Computed values

r²SCAN run on LaRhSi (P2₁3) finished: E_hull (compound itself excluded from the hull) = -34 meV atom⁻¹, Fermi-level density of states = 0.31 per eV per atom
spin-polarised G0W0@HSE06 (with r2SCAN+U's spin-orbit coupling added) run on ZnMnTi2O6 (R3) finished: exchange splitting of the conduction band minimum from G0W0 on top of HSE06 including spin-orbit coupling = 0.00 eV, fundamental gap from one-shot GW on top of HSE06 including spin–orbit effects = 4.11 eV, E(lowest empty d) − E_CBM (G₀W₀/HSE06 + SOC) = 0.00 eV
HSE run on MgFe2O4 (Imma) finished: net magnetic moment μ = 0.00 μ_B/atom [measured: MgFe2O4 (spinel, Fd-3m): saturation moment per atom = 0.157 μB (extrapolated to 0 K)]
r²SCAN run on Bi0.75Eu0.25VO4 (I41/amd), random alloy finished: ΔH_mix = 0.6 meV atom⁻¹, regular solution parameter Ω = 0.019 eV per shared site, total spin moment per atom = 0.25 μ_B/atom, D_calc = 6.03 g/cm³, relative volume of mixing ΔV_mix/V_Vegard = 0.0 %
r²SCAN run on NdMnSbO (P4/nmm) finished: Curie-Weiss temperature ΘCW (4f moments not included) = -2260 K
r2SCAN+U shifted to the HSE06 gap run on Mn₅Sn(PO₄)₆ (P1) finished: zero-frequency electronic refractive index = 1.84, electronic contribution to the dielectric constant = 3.40, optical constant n at 589 nm = 1.97, long-wavelength Δn = 0.059, 589 nm birefringence = 0.088, direct-transition absorption onset at α = 1 × 10⁴ cm⁻¹ = 2.42 eV
r²SCAN run on Sr₄HfZr₃O₁₂ (P-1) finished: electron polaron coupling constant α = 2.55, binding energy of the electron polaron = 193 meV, electron-polaron mass m_pol = 1.3 m_0, effective LO phonon energy ħω_LO = 73 meV
PET-OMat-S (machine-learned potential) run on NbSb (P213) finished: incompressibility = 132 GPa